[r²SCAN+U] Bi2NiTeO8 [Cmmm]: volume of the conventional unit cell (Z = 2) = 316.8 Å³
[SevenNet-0 (machine-learned potential)] Ag6InSn [P4/mmm, #123]: volume of the conventional unit cell (Z = 1) = 154.4 Å³
[r2SCAN] Pd3Cu7 [C2/m, #12]: volume of the conventional unit cell = 251.5 Å³, number of atoms in the cell = 20
[GFN1-xTB (tight binding)] Ga4NP3 [Pmm2]: volume of the conventional unit cell = 160.0 Å³, number of formula units Z = 1
[PBE+U] CuMnTaO4 [P4322]: volume of the conventional unit cell = 374.1 Å³, number of atoms in the cell = 28, volume per atom = 13.36 Å³
[r2SCAN] Sr2YSnN3 [P63mc, #186]: volume of the conventional unit cell (14 atoms) = 257.9 Å³, volume per atom = 18.42 Å³
[r2SCAN] orthorhombic perovskite SrRuO3: volume of the conventional unit cell = 242.6 Å³, number of atoms in the cell = 20
[SevenNet-l3i5 (machine-learned potential)] MgZn3GeO6 [R3m, #160]: volume of the conventional unit cell (hexagonal axes, 33 atoms) = 384.8 Å³